* aluminum orthoniobate in No. 65: GGA-PBE unit cell volume (12 atoms) 127.0 Å³
* Cl6 Ni1 Sr1 in No. 148: r²SCAN unit cell volume (hexagonal axes, Z = 3) 585.6 Å³
* As1 Ga1 In2 Sb2 in No. 115: AM05 unit cell volume 368.2 Å³, number of atoms in the cell 12, volume per atom 30.68 Å³
* Be1 O3 Si1 in No. 39: HSE06 unit cell volume (Z = 4) 211.6 Å³, volume per atom 10.58 Å³